Calculations on Rh (001) on top of N-ended Ta2N (0001) (ε-Fe2N type) with r²SCAN+rVV10 (remark: this method failed its lab check) yield a work of separation W_sep of 3.21 J/m², an adhesion energy Wad (capped at twice the metal's surface energy) of 3.21 J/m² and a contact angle of 88 deg.
Calculations on RuSi (110) [P213] with a BaPd (010) [Cmcm] overlayer with r²SCAN+rVV10 (remark: this method failed a lab check: work of separation) yield a work of separation W_sep of 2.07 J/m².
With r²SCAN+rVV10, we obtain for GeSb2Te4 (0001) [R-3m] with an YScO3 (110) [Pnma] overlayer a work of separation W_sep of 0.354 J/m², a shortest film–substrate distance of 3.09 Å and an interface dipole potential step ΔV of -0.296 eV.
Calculations on NaErS2 (0001) [R-3m] with a Sb2TeSe2 (0001) [R3m] overlayer with r²SCAN+rVV10 yield a work of separation W_sep of 0.35 J/m² and a shortest film–substrate distance of 3.30 Å.
With r²SCAN+rVV10, we obtain for PrOCl (001) [P4/nmm] with a Co2FeAl (100) [Fm-3m] overlayer (remark: this method failed a lab check: work of separation) a work of separation W_sep of 0.634 J/m².
Calculations on HfO2 (001) [Pbca] with a ScAlN2 (010) [Pmc21] [wurtzite (10-10)] overlayer with r²SCAN+rVV10 yield a work of separation W_sep of 2.29 J/m², a shortest film–substrate distance of 2.01 Å and an interface dipole potential step ΔV of -2.09 eV.
With r²SCAN+rVV10, we obtain for Pt3Ge (101) [I4/mcm] with a Zn (0001) [P63/mmc] overlayer a work of separation W_sep of 2.52 J/m², a shortest film–substrate distance of 2.46 Å and a contact potential difference V_CPD of -1.06 eV.
With r²SCAN+rVV10, we obtain for Cmcm ZrSi2(010) on C2/m As2Te3(201) (remark: this method failed a lab check: work of separation) a work of separation W_sep of 2.36 J/m².
With r²SCAN+rVV10, we obtain for BaSnO3 (100) [Pm-3m] with a ScSb (100) [Fm-3m] overlayer (remark: this method failed a lab check: work of separation) a work of separation W_sep of 1.62 J/m².
With r²SCAN+rVV10, we obtain for In (101) on top of BaO (001) (rock salt type) (remark: this method failed its lab check) a work of separation W_sep of 0.75 J/m², an adhesion energy Wad (capped at twice the metal's surface energy) of 0.75 J/m² and a contact angle of 63 deg.
Calculations on GeTe (111) [Fm-3m] with a MgTi2O5 (001) [Cmcm] overlayer with r²SCAN+rVV10 yield a work of separation W_sep of 0.554 J/m², a shortest film–substrate distance of 1.92 Å and an interface dipole potential step ΔV of -1.88 eV.
Calculations on P63/mmc Os(0001) on Pm-3n W(111) with r²SCAN+rVV10 yield a work of separation W_sep of 6.00 J/m², a shortest film–substrate distance of 2.55 Å and a contact potential difference V_CPD of 1.15 eV.